Calculated properties

- AgBiOTe (space group P4/nmm, #129): r2SCAN S_vib(50 K) 34.8 J/(mol K), S_vib(100 K) 76.8 J/(mol K), S_vib(200 K) 133.2 J/(mol K), S_vib(298 K) 169.6 J/(mol K), S_vib(600 K) 237.6 J/(mol K), S_vib(1000 K) 288.0 J/(mol K)
- O7Si2Ti2 (space group C2/m, #12): harmonic phonons (r2SCAN, with PBEsol+U's Born charges) upper bound over lower bound of the lowest forbidden phonon frequency range (DFT-r2SCAN, 1 if there is none) 1.17, r2SCAN ZPE 88.8 meV/atom, phonon entropy at 298 K calculated with r2SCAN 162 J/(mol K), constant-volume heat capacity at 298 K (r2SCAN, harmonic approximation) 182 J/(mol K)
- CaPdSr2 (space group Cmcm, #63): r2SCAN convex hull distance ΔE_hull 29 meV/atom, energy of cohesion 2.80 eV atom⁻¹, density of states at the Fermi energy 0.51 per eV per atom, unrenormalised electronic heat capacity coefficient 4.76 mJ/(mol K²), density 3.61 g/cm3
- Ni11S24 (space group P2/m, #10), double counting: fixed, kelvin: 600: PBEsol+DMFT at 600 K with a fixed double counting spectral weight on magnetic ions normalised to the total at the poorer edge of the DMFT energy gap, assigned 0 if there is no gap or a broad band sets it 0.00 %, electronic heat capacity coefficient by DMFT 102 mJ/(mol K²)
- CaGe4Pd6 (space group P-6m2, #187): r2SCAN convex hull distance ΔE_hull 0.0 meV/atom, energy of cohesion 4.47 eV atom⁻¹, density of states at the Fermi energy 0.29 per eV per atom, unrenormalised electronic heat capacity coefficient 7.6 mJ/(mol K²), density 8.92 g/cm3
- NbSe4Tl3 (space group I-43m, #217): r2SCAN+rVV10 S_vib(50 K) 121.6 J/(mol K), S_vib(100 K) 221.6 J/(mol K), S_vib(200 K) 343.2 J/(mol K), S_vib(298 K) 419.2 J/(mol K), S_vib(600 K) 556.0 J/(mol K), S_vib(1000 K) 657.6 J/(mol K)
- Ag3Au2Ba8 (space group Cmmm, #65): r2SCAN convex hull distance ΔE_hull 48 meV/atom, energy of cohesion 2.78 eV atom⁻¹, density of states at the Fermi energy 0.92 per eV per atom, unrenormalised electronic heat capacity coefficient 28.1 mJ/(mol K²), density 5.78 g/cm3, ΔHf (incl. SOC) -0.342 eV atom⁻¹
- MoN4TaW2 (space group Amm2, #38): PBEsol+DMFT Sommerfeld coefficient γ 9.752 mJ/(mol K²)
- CaNi2GeSi (space group P4/nmm): PBEsol+DMFT Sommerfeld coefficient γ 6.470 mJ/(mol K²)
- AlInN2 (space group P3m1, #156): PBEsol S at 298.15 K 67.68 J/(mol K)
- As3Hf2Sc (space group C2/m, #12): r2SCAN convex hull distance ΔE_hull 39 meV/atom, energy of cohesion 5.49 eV atom⁻¹, density of states at the Fermi energy 0.33 per eV per atom, unrenormalised electronic heat capacity coefficient 4.62 mJ/(mol K²), density 8.46 g/cm3, ΔHf (incl. SOC) -1.268 eV atom⁻¹
- PdSr2 (space group Pnma, #62): r2SCAN convex hull distance ΔE_hull 51 meV/atom, energy of cohesion 2.97 eV atom⁻¹, density of states at the Fermi energy 0.38 per eV per atom, unrenormalised electronic heat capacity coefficient 2.67 mJ/(mol K²), density 4.77 g/cm3